DFT results

[DFT (r2SCAN)] AlCu (space group Pm-3m): unit-cell volume = 25.81 Å³, number of atoms in the cell = 2, volume per atom = 12.91 Å³